With r²SCAN, we obtain for NaLaScNbO6 in C2/m a conduction-band effective mass of 0.94 mₑ.
Calculations on amorphous Ta50Zr30La20 oxide with r2SCAN+rVV10 (remark: a learned potential made the glass; this method failed its lab check; its conductivities tend to be low) yield a 100 K thermal conductivity by the Allen-Feldman (AF) method of 0.385 W/mK, a 150 K thermal conductivity by the Allen-Feldman (AF) method of 0.526 W/mK, a 200 K thermal conductivity by the Allen-Feldman (AF) method of 0.630 W/mK, a 250 K thermal conductivity by the Allen-Feldman (AF) method of 0.705 W/mK, a 400 K thermal conductivity by the Allen-Feldman (AF) method of 0.826 W/mK and a 500 K thermal conductivity by the Allen-Feldman (AF) method of 0.864 W/mK.
Calculations on Cu2ZnIn2S5 in Cm with r2SCAN + SOC (remark: The undoped crystal's own electrons and holes change the coefficient by 10 μV/K or more up to 10¹⁹ per cm³ at 600 K and up to 10²⁰ at 900 K, and the second set's often at heavier doping and lower temperature too. Those values, of which some even have their sign reversed, hang on the gap, and on giving electrons and holes the same relaxation time. r2SCAN usually makes a gap too narrow. HSE06 gives these bands a gap of 1.17 eV) yield a Seebeck coefficient S (undoped, DOS scattering, 300 K) of -488 μV/K, a Seebeck coefficient S (undoped, DOS scattering, 600 K) of -244 μV/K and a Seebeck coefficient S (undoped, DOS scattering, 900 K) of -168 μV/K.
With PET-MAD-S 1.6 (machine-learned potential), we obtain for SrCaPtAu in F-43m a wavenumber of the lowest-lying optical phonon at the Brillouin zone centre (negative if imaginary) of 53.43 cm^-1.
Calculations on Ca2Ni3RhAs4 in P-4m2 with r²SCAN yield an electric field gradient Vzz at Ca of -0.27 ×10²¹ V/m², an electric field gradient asymmetry η at the calcium nucleus of 0.59, an abs(CQ) for Ca of 0.264 MHz, a highest zero-field quadrupole resonance frequency of the Ca nuclei of 0.054 MHz, an electric field gradient Vzz at Rh of -3.57 ×10²¹ V/m² and an electric field gradient asymmetry η at the rhodium nucleus of 0.00.
With r2SCAN+rVV10 with HSE06 band edges, we obtain for cubic PbTiO3 (110)/rhombohedral AlF3 (10-14) a valence band offset ΔEv (positive if lower in AlF3) of 3.93 eV and a conduction band offset ΔEc (positive if lower in AlF3) of -4.11 eV.
With r2SCAN+rVV10, we obtain for Rb2S2 in P-62m a max. phonon frequency of 486 cm^-1, a mean phonon frequency of 131 cm^-1, a θD (from mean phonon frequency) of 252 K, a maximum phonon gap width Δω_max of 268 cm^-1, a ZPVE of 24.4 meV/atom and a constant-volume specific heat capacity at 298 K of 0.404 J/(g K).
With HSE, we obtain for YMnInSe3 in P21/m a calculated Eg^dir of 2.21 eV.
With r2SCAN with HSE06 band edges, we obtain for hydrogen at an interstitial site (H_i) in Al2Mo3O12 in Pbcn a 300 K emission peak width (FWHM) for capture of a VBM hole by the 0 charge state of 0.76 eV.
With r²SCAN, we obtain for La3S4 in I-43d a single-crystal elastic constant C11 of 110 GPa, a single-crystal elastic constant C12 of 63.1 GPa and a single-crystal elastic constant C44 of 28.5 GPa.
Calculations on Tl2IF5 in P-1 with r2SCAN + SOC yield a bandgap (r2SCAN, SOC included) of 2.69 eV.
Calculations on WO3 in P212121 (at 300 K) with r²SCAN yield a frequency at 50% cumulative lattice thermal conductivity for 100 nm grains of 92 cm^-1 and a frequency at 90% cumulative lattice thermal conductivity for 100 nm grains of 302 cm^-1.
With r²SCAN, we obtain for Al4GaNPAs3 in Cm a calculated lowest direct band-gap energy E_dir of 0.894 eV.
Calculations on CoAg3Au3In5 in P3m1 with AM05 yield a magnetic moment of 0.13 μ_B/atom.
With CHGNet 0.3.0 (machine-learned potential), we obtain for BaSiO3 in P212121 ((100)-plane biaxial strain: -3.6%, cell clamped out of plane) a strain energy of 17.91 meV/atom and an average in-plane normal stress (+ tensile, − compressive) of -5.108 GPa.
Calculations on Tl2CeAcSe4 in P2/m with HSE yield a calculated Eg^dir of 2.36 eV.
Calculations on KEr(SeO4)2 in P-3 with HSE (remark: 4f levels left out) yield a calculated Eg^dir of 6.09 eV.
Calculations on PdRh3Te6 in R3 with r²SCAN yield an absorptive part of the interband relative permittivity at 0.5 eV of 50, an absorptive part of the interband relative permittivity at 0.75 eV of 41, an absorptive part of the interband relative permittivity at 1 eV of 29, an absorptive part of the interband relative permittivity at 1.25 eV of 24, an absorptive part of the interband relative permittivity at 1.5 eV of 20 and an absorptive part of the interband relative permittivity at 2 eV of 20.
Calculations on Ba6Au5Bi in Immm with r²SCAN yield an unscreened free-electron (Drude) plasma energy of 2.80 eV, a smallest eigenvalue of the unscreened plasma frequency tensor of 2.39 eV, a position of the lowest plasmon resonance of 8.92 eV, a plasmonic quality factor −ε1/ε2 at 633 nm of 0.16, a percentage of solar radiation absorbed by an opaque slab of 52 % and a VLT (10 nm film) of 45 %.
Calculations on a (0001)-oriented SrRh6SiAs3 surface in P-6m2 (top layer SrRh3Si, then Rh3As3) with r²SCAN yield an E_vac − EF of 3.33 eV.
Calculations on the 121Sb Mössbauer spectrum of BiSb2Se4 in Cmcm with r2SCAN+rVV10 yield a Sb isomer shift relative to InSb of -6.64 mm/s, a Sb Mössbauer quadrupole coupling constant e²qQ of -2.97 mm/s, an electric field gradient Vzz at Sb of 6.78 ×10²¹ V/m² and an electric field gradient asymmetry η at the antimony nucleus of 0.59.
With r²SCAN, we obtain for Hf3RuCu2 in P4/mmm a Hf 5d contribution to N(EF) in states per eV per Hf atom of 0.80, a Ru 4d contribution to N(EF) in states per eV per Ru atom of 0.24 and a Cu 3d contribution to N(EF) in states per eV per Cu atom of 0.16.
With r²SCAN, we obtain for GeMo2N4 in Pnma a magnetic moment of 0.00 μ_B/atom.
Calculations on MAB phase Mo2AlB2 with r²SCAN yield a N(EF) of 0.37 per eV per atom.
With r2SCAN+rVV10, we obtain for YAsS4 in P-1 a single-crystal elastic constant C11 of 73.7 GPa, a single-crystal elastic constant C12 of 8.2 GPa, a single-crystal elastic constant C13 of 14.6 GPa, a single-crystal elastic constant C22 of 61.1 GPa, a single-crystal elastic constant C23 of 7.6 GPa and a single-crystal elastic constant C33 of 24.7 GPa.
Calculations on CoAuS2 in R-3m with r²SCAN yield a hole effective mass mh* in the (001) plane of 1.4 mₑ and a mh* (∥ c) of 0.61 mₑ.
Calculations on rhombohedral KLuS2 (10-14)/cubic CuBr (110) with r2SCAN+rVV10 with HSE06 band edges yield a valence band offset ΔEv (positive if lower in CuBr) of -0.601 eV and a conduction band offset ΔEc (positive if lower in CuBr) of 0.494 eV.
Calculations on Ba2HgO3 in Immm with r²SCAN yield a bulk elastic modulus of 72 GPa.
With r2SCAN+DMFT at 600 K with a fixed double counting, we obtain for SrMn2Co2Al2Ge2 in P4mm (double counting: fixed, kelvin: 600) a minimum of the magnetic-ion character at the VBM and at the CBM (DMFT, 0 if gapless or if the gap is set by a wide band) of 0.00 %.
Calculations on Zn3CoFe8O16 in P-4m2 (temp. 600 K) with r2SCAN+U yield a frequency at 50% cumulative lattice thermal conductivity of 64 cm^-1 and a frequency at 90% cumulative lattice thermal conductivity of 127 cm^-1.
Calculations on BaCa5Te6 in C2/m with r2SCAN and r2SCAN+rVV10 yield a highest LO frequency of the IR-active modes of 225 cm^-1.
With r²SCAN, we obtain for CaMg4Sn2 in P42/mnm a cell volume per atom of 25.3 Å^3/atom.